Simulation summary

- SrCaS₂ (Pmmn): DFT (r2SCAN) unit-cell volume 202.8 Å³, number of formula units Z 2
- Ba₂Co₂Zn (R3̄m): HSEsol unit-cell volume (hexagonal axes, Z = 3) 457.3 Å³